Simulation summary

We ran DFT-r2SCAN on Y3Cu4Ge2 (P-62m) (remark: metallic, and in good metals electrons carry most of the heat) and found that its bulk over shear modulus is 1.94, its longitudinal sound speed is 4.90 km/s, its transverse sound speed is 2.71 km/s, its mean sound speed is 3.02 km/s, its Debye temperature is 341 K and its minimum lattice thermal conductivity is 0.83 W/(m K). We ran DFT-r2SCAN on La2TaMoN5 (P21) and found that its bulk over shear modulus is 1.50, its longitudinal sound speed is 4.49 km/s, its transverse sound speed is 2.67 km/s, its mean sound speed is 2.96 km/s, its Debye temperature is 363 K and its minimum lattice thermal conductivity is 0.93 W/(m K). When Pd3Zn4 (R-3m) is calculated with DFT-r2SCAN (remark: metallic, and in good metals electrons carry most of the heat), the bulk over shear modulus is 5.87, the longitudinal sound speed is 4.15 km/s, the transverse sound speed is 1.55 km/s, the mean sound speed is 1.75 km/s, the Debye temperature is 211 K and the minimum lattice thermal conductivity is 0.66 W/(m K). We ran DFT-r2SCAN on Ca8RhAg2 (C2/m) (remark: metallic, and in good metals electrons carry most of the heat) and found that its bulk over shear modulus is 2.50, its longitudinal sound speed is 3.50 km/s, its transverse sound speed is 1.79 km/s, its mean sound speed is 2.00 km/s, its Debye temperature is 184 K and its minimum lattice thermal conductivity is 0.38 W/(m K). When CrRh9Pt2 (P4/mmm) is calculated with DFT-r2SCAN (remark: metallic, and in good metals electrons carry most of the heat), the bulk over shear modulus is 1.82, the longitudinal sound speed is 5.77 km/s, the transverse sound speed is 3.25 km/s, the mean sound speed is 3.61 km/s, the Debye temperature is 447 K and the minimum lattice thermal conductivity is 1.2 W/(m K). When ZrMn4Al8 (I4/mmm) is calculated with DFT-r2SCAN (remark: metallic, and in good metals electrons carry most of the heat), the bulk over shear modulus is 1.36, the longitudinal sound speed is 6.98 km/s, the transverse sound speed is 4.26 km/s, the mean sound speed is 4.70 km/s, the Debye temperature is 568 K and the minimum lattice thermal conductivity is 1.4 W/(m K). When GaCr2Te4 (Fd-3m) is calculated with r2SCAN+rVV10 (remark: metallic, and in good metals electrons carry most of the heat), the bulk over shear modulus is 2.56, the longitudinal sound speed is 3.73 km/s, the transverse sound speed is 1.89 km/s, the mean sound speed is 2.12 km/s, the Debye temperature is 210 K and the minimum lattice thermal conductivity is 0.46 W/(m K). When Ba3Zn2Sb4 (C2/m) is calculated with r2SCAN+rVV10 (remark: metallic, and in good metals electrons carry most of the heat), the bulk over shear modulus is 1.72, the longitudinal sound speed is 3.41 km/s, the transverse sound speed is 1.95 km/s, the mean sound speed is 2.17 km/s, the Debye temperature is 201 K and the minimum lattice thermal conductivity is 0.40 W/(m K).